## Ba4Bi2S (C2/m)
DFT-HSE06 results
cell volume V (Z = 2): 579.0 Å³
volume per atom: 41.36 Å³

## NiPd (R-3m)
DFT-PBEsol results
cell volume V (hexagonal axes): 152.4 Å³
number of formula units Z: 6